With r2SCAN+U, we obtain for CuFe₂O₄ (copper ferrite) [P4₁22] an effective density of states for holes at room temperature of 3.9e+20 cm^-3, an energy separation to the next valence band of the same spin of 0.00 eV and an E_VBM − E_VBM(opposite spin) of 0.33 eV. Calculations on Hg₂ZnSeTe₂ [Imm2] with hybrid DFT (HSE06) yield a calculated VBM–CBM gap of 0.36 eV.